First-principles data

When NiSbF (Pmn21) is calculated with r2SCAN meta-GGA, the mean atomic spin moment of nickel including its induced spin density is 1.18 Bohr magnetons.
When Sr3Mn2RuO9 (P-3m1) is calculated with r2SCAN meta-GGA, the mean atomic spin moment of manganese including its induced spin density is 3.31 Bohr magnetons and the mean atomic spin moment of ruthenium including its induced spin density is 2.64 Bohr magnetons.
When tetragonal FePdO4 (I41md) is calculated with r2SCAN meta-GGA, the mean atomic spin moment of iron including its induced spin density is 3.98 Bohr magnetons.
We ran r2SCAN meta-GGA on hexagonal Er2CoAl3 (P63/mmc) and found that its mean atomic spin moment of cobalt including its induced spin density is 0.82 Bohr magnetons.
We ran r2SCAN meta-GGA on rhombohedral V2PtN (R-3m) (remark: The state that began with all its spins parallel has lost its moments, and lies 5.4 meV per spin above this order in r2SCAN, which is far less than parallel spins do in the model. So its spins don't follow the model, and none of these values can be relied on) and found that its mean atomic spin moment of vanadium including its induced spin density is 0.67 Bohr magnetons.
When tetragonal Hf2Co2Ir (P4/mbm) is calculated with r2SCAN meta-GGA, the mean atomic spin moment of cobalt including its induced spin density is 0.64 Bohr magnetons.
When trigonal EuZn2Sb2 (P-3m1) is calculated with r²SCAN+U, the mean atomic spin moment of europium including its induced spin density is 6.98 Bohr magnetons.
We ran r²SCAN+U on Sr4GaMoO8 (Cmmm) and found that its mean atomic spin moment of molybdenum including its induced spin density is 1 Bohr magnetons.
When monoclinic Ca2ZrMoO6 (P21/c) is calculated with r²SCAN+U, the mean atomic spin moment of molybdenum including its induced spin density is 2 Bohr magnetons.